[DD-RSH-CAM] ordered MgTe₀.₂₅Se₀.₇₅ (space group R3m), vacant Se site (Va_{Se}), Wyckoff position 3a (0, 0, 0.55) (remark: further charges may be stable): transition level above valence band (+2/0) = 1.73 eV, transition level below conduction band (+2/0) = 1.50 eV, transition level above valence band (0/-1) = 3.08 eV, transition level below conduction band (0/-1) = 0.15 eV
[r²SCAN+rVV10 with HSE06 band edges] CuTiPSe₅ (space group P1̄), Mg substituting for Cu (Mg_{Cu}), Wyck. 2i, x/a = 0.04, y/b = 0.35, z/c = 0.37: transition level above valence band (+1/0) = 0.44 eV, transition level below conduction band (+1/0) = 0.49 eV
[r²SCAN+rVV10 with HSE06 band edges] molybdic anhydride-II (space group P2₁/m), F substituting for O (F_{O}), 2e site (0.6, 0.25, 0.18) (remark: further charges may be stable): transition level above valence band (+1/0) = 2.13 eV, transition level below conduction band (+1/0) = 1.16 eV
[r²SCAN with HSE06 band edges] aluminium nitride (space group F4̄3m), vacant N site (Va_{N}): transition level above valence band (+3/+2) = 0.66 eV, transition level below conduction band (+3/+2) = 3.90 eV, transition level above valence band (+2/+1) = 1.13 eV, transition level below conduction band (+2/+1) = 3.42 eV, transition level above valence band (+1/0) = 4.17 eV, transition level below conduction band (+1/0) = 0.39 eV
[PBE0] bixbyite yttrium sesquioxide, F substituting for O paired with F substituting for O (F_{O}–F_{O}): transition level above valence band (+2/0) = 5.08 eV, transition level above valence band (0/-1) = 5.60 eV, transition level above valence band (-1/-2) = 5.98 eV
[HSE06 hybrid DFT] Cu₂HgSiSe₂S₂ (space group Fmm2), vanadium substituting for Cu (remark: further charges may be stable): transition level above valence band (+2/+1) = 0.24 eV, transition level below conduction band (+2/+1) = 1.08 eV
[HSE06 hybrid DFT] ordered Hg₀.₅Cd₀.₅Te (space group P4̄m2), N substituting for Te (N_{Te}) (remark: further charges may be stable): transition level above valence band (+1/-1) = 0.05 eV, transition level below conduction band (+1/-1) = 0.67 eV
[HSE06 hybrid DFT] Ba2Si5N8 (space group Pmn21), Ba vacancy, site 2a at 0 0.12 0: transition level above valence band (0/-1) = 0.45 eV, transition level below conduction band (0/-1) = 3.68 eV, transition level above valence band (-1/-2) = 0.92 eV, transition level below conduction band (-1/-2) = 3.21 eV
[DD-RSH-CAM] Ba2AsSe3Br (space group Pnma), Br on Se's site, site 8d at 0.21 0.0 0.42: transition level above valence band (+1/0) = 1.41 eV, transition level below conduction band (+1/0) = 1.76 eV, transition level above valence band (0/-1) = 1.94 eV, transition level below conduction band (0/-1) = 1.23 eV
[r²SCAN with HSE06 band edges] HoTaO4 (space group C2/c), Ho vacancy (remark: 4f levels left out): transition level above valence band (-2/-3) = 1.37 eV, transition level below conduction band (-2/-3) = 4.35 eV
[r²SCAN+rVV10 with HSE06 band edges] Cu₂MgGeTe₄ (space group I4̄2m), vacant Cu site (Va_{Cu}): transition level above valence band (0/-1) = 0.05 eV, transition level below conduction band (0/-1) = 0.83 eV
[HSE06 hybrid DFT] rhombohedral gallium(III) fluoride, O substituting for F (O_{F}): transition level above valence band (+1/0) = 2.00 eV, transition level below conduction band (+1/0) = 5.74 eV, transition level above valence band (0/-1) = 4.74 eV, transition level below conduction band (0/-1) = 3.01 eV
[HSE06 hybrid DFT] β-cuprous thiocyanate (space group P6₃mc), Mg substituting for Cu (Mg_{Cu}): transition level above valence band (+1/-1) = 1.43 eV, transition level below conduction band (+1/-1) = 1.77 eV
[r²SCAN+rVV10 with HSE06 band edges] Ga2Te3 (space group Cc), interstitial Te (remark: further charges may be stable): transition level above valence band (+2/0) = 0.04 eV, transition level below conduction band (+2/0) = 1.31 eV, transition level above valence band (0/-2) = 1.26 eV, transition level below conduction band (0/-2) = 0.08 eV
[PBE0] monoclinic hafnium(IV) oxide, Sn substituting for Hf paired with Nb substituting for Hf (Sn_{Hf}–Nb_{Hf}): transition level above valence band (+1/0) = 4.16 eV, transition level above valence band (0/-2) = 4.89 eV, transition level above valence band (-2/-3) = 5.35 eV
[HSE06 hybrid DFT] Cd4TeSe3 (space group Pmm2), Tb on Cd's site, site 1b at 0 0.5 0.04 (remark: 4f levels left out): transition level above valence band (+1/0) = 1.27 eV, transition level below conduction band (+1/0) = 0.01 eV
[HSE06 hybrid DFT] Sr₄SbAsO (space group I4mm), vacant Sb site (Va_{Sb}): transition level above valence band (+2/+1) = 0.62 eV, transition level below conduction band (+2/+1) = 1.12 eV, transition level above valence band (+1/0) = 1.73 eV, transition level below conduction band (+1/0) = 0.01 eV
[r²SCAN+rVV10 with HSE06 band edges] Ba₂SrAs₄ (space group Fdd2), Se substituting for As (Se_{As}), 16b site (0.09, 0.33, 1.0): transition level above valence band (+1/0) = 0.48 eV, transition level below conduction band (+1/0) = 0.70 eV, transition level above valence band (0/-1) = 0.76 eV, transition level below conduction band (0/-1) = 0.42 eV
[HSE06 hybrid DFT] Bi₃Al₅O₁₂ (space group Ia-3d), Al on the Bi site (remark: further charges may be stable): transition level above valence band (0/-2) = 3.44 eV, transition level below conduction band (0/-2) = 0.92 eV
[HSE06 hybrid DFT] melt-quenched amorphous Zr₃₃.₃₃O₆₆.₆₇, interstitial C (Cᵢ), arithmetic mean over sites (remark: this method failed its lab check; a learned potential made the glass): transition level above valence band (+2/-4) = 3.80 eV, transition level below conduction band (+2/-4) = 1.41 eV
[HSE06 hybrid DFT] 4H-carborundum, interstitial H paired with a C interstitial (Hᵢ–Cᵢ): transition level above valence band (+1/0) = 1.35 eV, transition level below conduction band (+1/0) = 1.79 eV, transition level above valence band (0/-1) = 2.66 eV, transition level below conduction band (0/-1) = 0.48 eV
[r²SCAN with HSE06 band edges] KAgO (space group I4/mmm), interstitial O: transition level above valence band (0/-1) = 1.17 eV, transition level below conduction band (0/-1) = 1.77 eV
[HSE06 hybrid DFT] 2H-tungsten(IV) sulfide, Zr substituting for W (Zr_{W}): transition level above valence band (0/-1) = 0.28 eV, transition level below conduction band (0/-1) = 1.31 eV, transition level above valence band (-1/-2) = 0.86 eV, transition level below conduction band (-1/-2) = 0.73 eV
[r²SCAN with HSE06 band edges] aluminum(III) oxide (space group Pbcn), Dy substituting for Al (Dy_{Al}) (remark: 4f levels left out): transition level above valence band (+1/0) = 1.33 eV, transition level below conduction band (+1/0) = 6.16 eV